PBEsol gives Cd4CsN2As (space group #123) a conventional cell volume of 175.8 Å³ and a number of formula units Z of 1. r2SCAN gives Bi2MnO6 (space group #162) (remark: not the ground state) a conventional cell volume of 112.8 Å³, a number of atoms in the cell of 9 and a volume per atom of 12.53 Å³. HISS gives Zn3TeN4 (space group #121) a unit cell volume of 197.5 Å³, a number of formula units Z of 2 and a volume per atom of 12.34 Å³. r2SCAN gives ZnRu4Nb3 (space group #123) a unit cell volume (Z = 1) of 121.0 Å³. PBE gives aluminium orthophosphate (space group #82) a volume of the conventional unit cell of 189.5 Å³ and a number of formula units Z of 2. r²SCAN+rVV10 predicts that Al4SnC4 (space group P63mc) has a unit cell volume of 223.6 Å³ and a number of atoms in the cell of 18. SevenNet-l3i5+D3(BJ) (machine-learned potential) gives C22H12N2O2S (space group #2) (remark: doubtful: it relaxed to a cell whose proportions differ from the given one's by over 8%) a unit cell volume (78 atoms) of 717.2 Å³ and a volume per atom of 9.195 Å³. SevenNet-l3i5 (machine-learned potential) predicts that Sc2CoSnGe (space group C2/m) has a unit cell volume of 376.1 Å³ and a number of formula units Z of 4. r²SCAN+SOC predicts that Al6CuRu2 (space group #164) has a unit cell volume of 146.9 Å³, a number of formula units Z of 1 and a volume per atom of 16.32 Å³. PET-OMat-S (machine-learned potential) predicts that Al3TiRu2 (space group #38) has a conventional cell volume (12 atoms) of 174.2 Å³ and a volume per atom of 14.52 Å³. PET-OMat-S (machine-learned potential) gives Ni5Fe (space group #187) a unit cell volume (6 atoms) of 65.63 Å³. r2SCAN gives pyrite-type CdSe2 (space group Pa-3) a unit cell volume (Z = 4) of 298.0 Å³. PET-OMAD-S (machine-learned potential) gives Ga4Se3S5 (space group #1) a unit cell volume of 269.4 Å³ and a number of formula units Z of 1. r²SCAN+rVV10 predicts that ZrCr2MgTe5 (space group #31) has a conventional cell volume of 939.6 Å³, a number of atoms in the cell of 36 and a volume per atom of 26.10 Å³. r2SCAN predicts that antiperovskite InNd3N has a unit cell volume of 127.1 Å³ and a number of atoms in the cell of 5. PBEsol predicts that Al2Nb3ZrC2 (space group #156) has a unit cell volume (8 atoms) of 119.1 Å³ and a volume per atom of 14.89 Å³. MACE-MPA-0 (machine-learned potential) gives NiAs-type chromium(II) telluride a volume of the unit cell of 93.31 Å³ and a number of formula units Z of 2. r2SCAN predicts that Al7In5N7 (space group #156) has a unit-cell volume of 548.7 Å³ and a number of formula units Z of 2. PBEsol predicts that RhThAs (space group #216) has a unit cell volume (Z = 4) of 267.2 Å³. PET-OMat-S (machine-learned potential) gives Sn3Si2CGe4 (space group #44) a unit-cell volume of 463.3 Å³, a number of formula units Z of 2 and a volume per atom of 23.16 Å³. PET-OMat-S (machine-learned potential) gives Ag6AsPS6 (space group #146) (remark: doubtful: it relaxed to a cell whose proportions differ from the given one's by over 8%) a unit cell volume (hexagonal axes) of 941.9 Å³ and a number of formula units Z of 3. HSE06+D3(BJ) gives YHBrI (space group #164) a unit cell volume of 183.4 Å³, a number of formula units Z of 2 and a volume per atom of 22.92 Å³. r2SCAN predicts that Na6MgSi8 (space group Pa-3) has a volume of the conventional unit cell of 1553 Å³ and a number of atoms in the cell of 60. optB86b-vdW gives TaNbSe2Cl2 (space group P3m1) a unit-cell volume of 123.9 Å³ and a number of atoms in the cell of 6. PBEsol predicts that SrSe3 (space group #113) has a conventional cell volume (8 atoms) of 196.8 Å³. SevenNet-l3i5 (machine-learned potential) predicts that L10 PtPd has a unit-cell volume of 31.07 Å³ and a number of formula units Z of 1. r²SCAN+U gives Li3Ni2SbO6 (space group Fddd) a unit cell volume of 896.6 Å³ and a number of formula units Z of 8. r²SCAN+rVV10 gives Tb2Cs3Te2BrCl4 (space group #59) a unit cell volume (24 atoms) of 870.7 Å³. PBEsol predicts that V5Mo4 (space group P-3m1) has a volume of the unit cell (Z = 1) of 125.0 Å³. PBEsol predicts that In3AuBa (space group #107) has a unit cell volume of 270.3 Å³ and a number of formula units Z of 2. vdW-DF2 gives Ni2NbSn (space group Fm-3m) a cell volume (Z = 4) of 256.6 Å³. PBEsol predicts that W3MoO12 (space group P4mm) has a unit-cell volume of 222.4 Å³ and a number of atoms in the cell of 16.